Computed values

| crystal | symmetry | case | method | result |
|---|---|---|---|---|
| NbPd2Pt2 | C2/m | - | DFT-r2SCAN | density of states at the Fermi energy including spin-orbit interaction 0.68 per eV per atom |
| BiMgRuO6 | P-31c | for T = 300 K | DFT-r2SCAN | a-axis phonon thermal conductivity κ_ph 5.7 W m⁻¹ K⁻¹; κ_lat (b axis) 5.7 W m⁻¹ K⁻¹; lattice thermal conductivity κ_l in the c direction 2.6 W m⁻¹ K⁻¹ |
| Ca7Pt2Au2 | Imm2 | - | DFT-r2SCAN | elastic constant C44 10.7 GPa; elastic constant C55 27.7 GPa; elastic constant C66 24.1 GPa |
| TiV2Se4 | C2/m | - | DFT-r2SCAN | per-axis rms displacement of Ti atoms from equilibrium at 0 K 0.046 Å; per-axis rms displacement of V atoms from equilibrium at 0 K 0.045 Å; per-axis rms displacement of Se atoms from equilibrium at 0 K 0.040 Å |
| Tl2PbNb2O7 | C2/m | - | r²SCAN+rVV10 | conduction-band effective mass 0.73 m0 |
| MgCdZnS3 | Cm | - | r²SCAN+D3(BJ)-ATM | frequency of the lowest Γ-point optical mode (negative values denote imaginary frequencies) 65.25 cm-1; mean electronic dielectric constant ε_∞ 4.815; directionally averaged long-wavelength refractive index 2.194 |
| TlSr2CaCu2O7 | P4/mmm | - | DFT-r2SCAN | mean atomic volume 13.0 Å³ per atom |
| Mn2VSbO6 | P21/c | - | r²SCAN+U | dω/dP of the highest-frequency phonon 4.3 cm-1/GPa; Grüneisen parameter of the highest-frequency mode 1.11; smallest Gruneisen parameter of phonon modes at 50 cm-1 and above 0.02; elastic bulk modulus 186 GPa |
| AlSO2Cl3 | P-1 | - | r²SCAN+rVV10 | enthalpy of formation -1.57 eV atom⁻¹ |
| TaNbPd | I4mm | - | DFT-r2SCAN | Ta-site V_zz -6.72 ×10²¹ V/m²; EFG asymmetry parameter η at the Ta site 0.00; modulus of the tantalum nuclear quadrupole coupling e²Qq/h 515 MHz; highest NQR transition frequency for Ta 110 MHz; Nb-site V_zz -4.39 ×10²¹ V/m²; EFG asymmetry parameter η at the Nb site 0.00 |
| wurtzstannite CZTS | - | - | r²SCAN0 | calculated electronic band gap 2.34 eV |
| RuCo6 | C2/m | +1% biaxial strain in the (100) plane | BEEF-vdW | N(E) within ~0.2 eV of E_F 1.462 states/eV per atom; electron spin polarization in an energy window around E_F -31.76 %; largest local magnetic moment (spin contribution) 1.661 μ_B |
| Ti4PdInC2 | P-6m2 | - | DFT-HSE06 | calculated electronic band gap 0.00 eV |
| Fe4Ir | I4/m | -2.4% biaxial strain in the (100) plane | DFT-PBEsol | cell length c 2.767 Å; mass density 11.99 g cm⁻³; average nearest-neighbor distance 2.414 Å; smallest first-neighbour distance of iridium 2.511 Å; longest Ir bond length in the first coordination shell 2.893 Å; strain perpendicular to the (100) plane 2.609 % |
| Mn2CoGe | F-43m | - | PBEsol+DMFT | maximum long-time d-shell magnetic moment in the paramagnetic phase 3.329 μ_B; maximum instantaneous local moment of a d shell 3.532 μ_B |
| Ba2Sn0.611Zr0.389O4 | I4/mmm | statistically disordered mixed crystal | DFT-r2SCAN | enthalpy of formation -2.91 eV atom⁻¹ |